LaCo2Ru in R-3m
functional: r²SCAN
largest spin moment within a sphere: 1.57 μB

Mg5Cu3 in P4/mmm
functional: r²SCAN
interband ε2 (3 eV): 5.1
interband ε2 (5 eV): 2.2

Ca2CdIBr5 in Cm
functional: rVV10
lowest optical phonon at the zone centre (negative if imaginary): 30.67 cm⁻¹

Cu3Zn2TaO6 in C2/m
functional: HSE
theoretical least direct gap: 2.95 eV
theoretical band gap with spin-orbit coupling: 2.93 eV